DFT results

NaSn2 (space group Fmmm) by GGA-PBEsol => cell volume V (Z = 4) 322.8 Å³, volume per atom 26.90 Å³